Calculated properties

Si$_3$Ge$_5$ (Amm2, no. 38) by HSE06 => unit-cell volume 348.4 Å³, number of formula units Z 2, volume per atom 21.77 Å³
CaCo$_2$SiAs (I4mm, no. 107) by r2SCAN => unit cell volume 153.7 Å³, number of formula units Z 2, volume per atom 15.37 Å³
Au$_4$Se$_4$Br$_3$Cl (P1, no. 1) by PET-MAD-S 1.6 (machine-learned potential) => volume of the conventional unit cell (12 atoms) 349.4 Å³
TaWC2 (Pmm2) by MACE-MPA-0 (machine-learned potential) => unit-cell volume (Z = 1) 43.30 Å³
TiRu$_3$B (Pm-3m, no. 221) by r2SCAN => conventional cell volume (5 atoms) 65.45 Å³, volume per atom 13.09 Å³
beryllium oxide (F-43m, no. 216) by RPBE => unit cell volume (8 atoms) 58.30 Å³, volume per atom 7.287 Å³
NbMoS$_4$ (P-6m2, no. 187) by PBE+D3(BJ) => unit cell volume 107.5 Å³, number of formula units Z 1
SrScAgSeTe2 (Cmcm) by r2SCAN => cell volume V (24 atoms) 659.5 Å³
GaAlBAs3 (Imm2) by HSE06 => unit cell volume (12 atoms) 234.6 Å³, volume per atom 19.55 Å³
MgZn$_3$S$_4$ (I-42m, no. 121) by r2SCAN+rVV10 => unit cell volume 321.4 Å³, number of formula units Z 2
rocksalt potassium bromide (Fm-3m, no. 225) by LDA => unit cell volume 257.0 Å³, number of atoms in the cell 8, volume per atom 32.13 Å³
Ca$_5$Al$_5$Sn (P-6m2, no. 187) by r2SCAN => unit cell volume (Z = 1) 277.0 Å³
Cu$_2$ZnHfS$_4$ (Pmn2$_1$, no. 31) by HSE06 => volume of the unit cell (16 atoms) 323.3 Å³, volume per atom 20.21 Å³
Ba4CuN3 (P-6m2) by r2SCAN => cell volume 215.4 Å³, number of formula units Z 1
FeCoNi4 (C2/m) by MACE-MPA-0 (machine-learned potential) => unit cell volume 133.6 Å³, number of atoms in the cell 12
Li$_6$S$_2$HI (C2, no. 5) by PBEsol => cell volume 354.8 Å³, number of atoms in the cell 20
Mn2Fe3Pt2Ni (Pmm2) by SevenNet-0 (machine-learned potential) (remark: not the ground state; doubtful: it relaxed to a cell whose proportions differ from the given one's by over 8%) => unit cell volume 100.1 Å³, number of atoms in the cell 8, volume per atom 12.51 Å³
Rh3Pb (Pm-3m) by r2SCAN => unit cell volume (4 atoms) 63.28 Å³
Zr3Cu2Pd2Si2 (Amm2) by PBEsol => unit-cell volume (Z = 2) 283.7 Å³, volume per atom 15.76 Å³
Hf$_4$OsIrPd$_2$Sn$_2$AsTe (R3m, no. 160) by r2SCAN => unit cell volume (hexagonal axes, 36 atoms) 738.4 Å³
HfTaNbC3 (Imm2) by PET-OMAD-S (machine-learned potential) => cell volume (12 atoms) 136.0 Å³, volume per atom 11.34 Å³
BaMgSnS$_4$ (I222, no. 23) by r2SCAN+rVV10 => volume of the unit cell 381.9 Å³, number of atoms in the cell 14, volume per atom 27.28 Å³
AgCd2AlSe4 (Cm) by AM05 => unit cell volume 421.0 Å³, number of formula units Z 2, volume per atom 26.31 Å³
WZn$_6$ (Fm-3m, no. 225) by OFR2 => cell volume 434.8 Å³, number of formula units Z 4